Computed values

formula & space group & system & lab value & method & remark & result \\
\hline
La3Ir2Ga4 & C2/m & - & - & r²SCAN & - & 5d-projected electron count per La site in the occupied bands 2.1; centroid of the occupied La 5d PDOS (EF = 0) -2.51 eV; 4f-projected electron count per La site in the occupied bands 0.2; centroid of the occupied La 4f PDOS (EF = 0) -1.57 eV; 5d-projected electron count per Ir site in the occupied bands 8.0; centroid of the occupied Ir 5d PDOS (EF = 0) -2.38 eV \\
Al7Au4Y3 & C2/m & - & - & r²SCAN & - & electronic density of states at the Fermi level N(EF) 0.28 per eV per atom \\
Zn2Mg4Y & Cmmm & - & - & r²SCAN & - & electric field gradient Vzz at Y -4.72 ×10²¹ V/m²; η of the EFG at Y 0.88; electric field gradient Vzz at Zn 4.85 ×10²¹ V/m²; η of the EFG at Zn 0.18; absolute value of the nuclear quadrupole coupling constant of zinc 14.3 MHz; maximum zinc nuclear quadrupole resonance (NQR) frequency 4.27 MHz \\
dwornikite (NiSO4·H2O) & - & - & - & r²SCAN+U & - & elastic stiffness constant C44 36.0 GPa; elastic stiffness constant C55 46.4 GPa; elastic stiffness constant C66 25.6 GPa; elastic stiffness constant C15 -30.4 GPa; elastic stiffness constant C25 -8.6 GPa; elastic stiffness constant C35 -7.9 GPa \\
La4Sb2TeS & Imma & - & - & r²SCAN+rVV10 & - & Drude plasma frequency 3.26 eV; r.m.s. Fermi speed 5.72 ×10⁵ m/s; ρ·λ 27.4 ×10⁻¹⁶ Ω m²; lowest free-carrier plasma energy 3.15 eV; Drude plasma energy (maximum over directions) 3.38 eV; ρ0λ along the best axis 25.6 ×10⁻¹⁶ Ω m² \\
Ag2AuVS4 & I-42m & - & - & r²SCAN & - & crystal density 5.61 g/cm³ \\
InRbAs2O7 & P-1 & - & - & r²SCAN & - & effective mass of electrons 0.45 m0 \\
Ru2SrNaO8 & I-4 & - & - & r²SCAN & - & saturation magnetization 0.21 T; degree of spin polarisation at the Fermi energy 100 % \\
SrHCl3 & P21/c & - & - & r²SCAN & - & E_hull 23 meV atom⁻¹; atomisation energy per atom 3.53 eV per atom; crystal density 2.70 g/cm³ \\
Mo2N (dimolybdenum nitride) & Pbcn & - & - & r²SCAN & - & electronic density of states at the Fermi level N(EF) 0.62 per eV per atom \\
SnNiRbS3 & P21/m & - & - & HSE & - & theoretical band gap 0.0 eV \\
PMCA copper zinc tin sulfide & - & - & - & r²SCAN & - & average QTAIM atomic volume of Cu 13.9 Å^3; average QTAIM atomic volume of Zn 13.2 Å^3; average QTAIM atomic volume of Sn 18.6 Å^3; average QTAIM atomic volume of S 24.7 Å^3 \\
NiTa3C & Cmcm & - & - & r²SCAN & - & 5d-projected electron count per Ta site in the occupied bands 3.9; centroid of the occupied Ta 5d PDOS (EF = 0) -2.99 eV; 3d-projected electron count per Ni site in the occupied bands 8.7; centroid of the occupied Ni 3d PDOS (EF = 0) -2.63 eV; 2p-projected electron count per C site in the occupied bands 3.3; centroid of the occupied C 2p PDOS (EF = 0) -4.81 eV \\
Mg4Ca3Sr2 & P-3m1 & - & - & r²SCAN & - & 4d-projected local density of states at the Fermi level per eV per strontium atom 1.26; 3d-projected local density of states at the Fermi level per eV per calcium atom 0.81 \\
WTlRbS4 & P21/m & - & - & r²SCAN+rVV10 & - & formation energy from the elements -0.9 eV per atom \\
GeS (germanium monosulfide) & P212121 & - & GeS (Pnma): cohesive energy = 715 kJ/mol (heats of formation); GeS (amorphous): density = 3.31 g/cm³ (freshly precipitated powder) & r²SCAN & - & E_hull 95 meV atom⁻¹; atomisation energy per atom 3.62 eV per atom; crystal density 3.75 g/cm³ \\
GaZnBa & Cmce & - & - & r²SCAN & - & absorption cross section per particle volume (C_abs/V) for a small sphere immersed in water, 400 to 700 nm 26 μm²/μm³; absorption cross section per particle volume (C_abs/V) for a small sphere immersed in water, 700 to 1350 nm 6.1 μm²/μm³ \\
CaRhRuO6 & P-31c & 99Ru Mössbauer spectrum & - & r²SCAN & - & isomer shift (IS) at the Ru site relative to Ru metal 0.19 mm/s; ruthenium nuclear quadrupole coupling e²Qq 0.08 mm/s; electric field gradient Vzz at Ru 1.08 ×10²¹ V/m²; η of the EFG at Ru 0.00 \\
zinc blende magnesium telluride (110) surface & - & - & - & r²SCAN+rVV10 & - & surface IP 6.1 eV \\
Sc4BiN2S & P-6m2 & - & - & r²SCAN & - & NN Sc–N separation 2.25 Å; NN Sc–S separation 2.61 Å; NN Bi–Sc separation 3.12 Å \\
Ho2CF2 & P-3m1 & - & - & HSE & - & electronic dielectric constant 5.66; n 2.38; birefringence δ 0.551; below-bandgap Fresnel reflectance 0.166; electronic polarizability αe 10.4 Å³ per formula unit \\
Nb12Sn3Bi & Pmmm & - & - & r²SCAN & - & reflectance at a wavelength of 450 nm 54 %; reflectance at a wavelength of 550 nm 55 %; reflectance at a wavelength of 633 nm 57 %; reflectance at a wavelength of 650 nm 57 % \\
CrSb(0001) [P63/mmc]/Ca2PI(0001) [R-3m] contact & - & - & - & r²SCAN+rVV10 with HSE06 band edges & this method failed a lab check: a barrier's change between two metals on one substrate & ΦBn 0.504 eV; ΦBp 1.82 eV \\
Nb4CoP & P4/mcc & - & - & r²SCAN & - & ħω_p,a 2.3 eV; ħω_p,c 2.5 eV \\